Simulation summary

| Formula | Space group | Functional | Bulk modulus K [GPa] | measured |
|---|---|---|---|---|
| Ir$_{5}$Sc$_{4}$Zr | P4/mmm, No. 123 | r²SCAN | 179 | - |
| FeMg$_{6}$O$_{8}$ | Fm-3m, No. 225 | r²SCAN+U | 153 | - |
| Al$_{2}$Be$_{3}$O$_{18}$Si$_{6}$ beryl | - | PBEsol, Reuss's bound at 300 K, on the crystal relaxed again in that | 172 | bulk modulus = 181 GPa (beryl, 298 K, adiabatic, isotropic average) |
| Al$_{3}$GaPSb$_{3}$ | Pm, No. 6 | GGA-PBEsol | 59 | - |
| CuCNSe | R3m | GGA-PBEsol | 48 | - |
| Sr9Sn3O2 | P-3m1 | r²SCAN | 38 | - |
| FeMo$_{2}$Se$_{4}$ | P-1, No. 2 | r²SCAN | 51 | - |
| Cu$_{2}$FeO$_{6}$Sb | P1, No. 1 | r²SCAN+U | 178 | - |
| SSiY$_{2}$ | R-3m, No. 166 | r²SCAN | 74 | - |
| HfLa$_{2}$Pb$_{3}$Rh$_{4}$ | P-4m2, No. 115 | PET-MAD-S 1.6 (machine-learned potential) | 109 | - |
| CoGePd | P4/nmm, No. 129 | r²SCAN | 162 | - |
| InNb$_{4}$SnTa$_{2}$ | Pmmm, No. 47 | GGA-PBEsol | 177 | - |